1. zinc-blende GaSb (No. 216), biaxial ε∥ = +2.4%, (111) plane: LAK elastic strain energy 12.24 meV atom⁻¹, average in-plane stress (σxx + σyy)/2 (tensile > 0) 2.470 GPa
2. ScCr2Ge2 (No. 139), (001) plane strained biaxially by -1.5%, remaining dimensions unchanged: PET-OMat-S (machine-learned potential) elastic strain energy 5.756 meV atom⁻¹, average in-plane stress (σxx + σyy)/2 (tensile > 0) -3.890 GPa
3. Mg5ZnO6 (No. 123), biaxial ε∥ = +3%, (001) plane: PET-MAD-S 1.6 (machine-learned potential) elastic strain energy 15.63 meV atom⁻¹, average in-plane stress (σxx + σyy)/2 (tensile > 0) 8.265 GPa
4. SrMgSi (Pnma), +1% uniaxial strain along [100]: DFT (r2SCAN) elastic strain energy 0.734 meV atom⁻¹, uniaxial stress (+ tensile, − compressive) 0.957 GPa
5. Cu2ZnSnSe4 (I-42m), -2.4% uniaxial strain along [110]: DFT (PBEsol) elastic strain energy 2.869 meV atom⁻¹, uniaxial stress (+ tensile, − compressive) -1.706 GPa
6. Mg2ZnCdSe4 (No. 8), biaxial ε∥ = +3%, (010) plane: DFT (LDA) elastic strain energy 12.95 meV atom⁻¹, average in-plane stress (σxx + σyy)/2 (tensile > 0) 2.723 GPa
7. SiGe9 (No. 119), ε = +1.6% along [110], all other strain components zero: GFN1-xTB (tight binding) elastic strain energy 2.005 meV atom⁻¹, uniaxial stress (+ tensile, − compressive) 1.654 GPa
8. Mg3Y6Al2In (No. 71), +4.5% [010]/[001] shear strain: PET-OMAD-S (machine-learned potential) elastic strain energy 8.134 meV atom⁻¹, shear stress 2.349 GPa